Simulation summary

Na2YIr4Si4 (I4/mmm) | r²SCAN | conventional cell volume (Z = 2): 390.9 Å³
As4HgIn4Se (R3m) | GGA-PBEsol | conventional cell volume (hexagonal axes, Z = 3): 852.2 Å³
Sc2V4O9 (P-3c1) | HSE06 | conventional cell volume: 318.0 Å³ | number of formula units Z: 2 | volume per atom: 10.60 Å³
GaSi2Zr (Pmma) | r²SCAN | conventional cell volume (Z = 20): 1417 Å³ | volume per atom: 17.71 Å³
AuLa2Ni2 (Cmmm) | GAM | conventional cell volume (10 atoms): 229.7 Å³
Fe3Zr5 (P4/mmm) | r²SCAN | conventional cell volume (Z = 1): 146.2 Å³ | volume per atom: 18.27 Å³
Ga3SbNAs3 (Pmm2) | rev-vdW-DF2 | conventional cell volume (8 atoms): 175.4 Å³
pyrochlore-type La2O7Zr2 | rVV10 | conventional cell volume (88 atoms): 1297 Å³ | volume per atom: 14.74 Å³
Sn3Si (I-42d) | r²SCAN | conventional cell volume: 394.6 Å³ | number of atoms in the cell: 16 | volume per atom: 24.66 Å³
C15 Mn2Zr | MACE-MPA-0 (machine-learned potential) | conventional cell volume: 352.6 Å³ | number of formula units Z: 8
WOsSi3 (I4mm) | r²SCAN | conventional cell volume: 132.6 Å³ | number of formula units Z: 2
O6Pb2TiZr (Amm2) | GGA-PBEsol | conventional cell volume: 269.4 Å³ | number of atoms in the cell: 20
CuZn (R-3m) | GGA-PBEsol | conventional cell volume (hexagonal axes, Z = 3): 74.59 Å³
GaNbPt6 (Fm-3m) | r²SCAN | conventional cell volume: 490.2 Å³ | number of formula units Z: 4
IrMo (R-3m) | LDA | conventional cell volume (hexagonal axes): 85.69 Å³ | number of formula units Z: 3 | volume per atom: 14.28 Å³
B2MgS3Se (Cm) | PET-OMat-S+D3(BJ) (machine-learned potential) | conventional cell volume: 240.6 Å³ | number of atoms in the cell: 14 | volume per atom: 17.18 Å³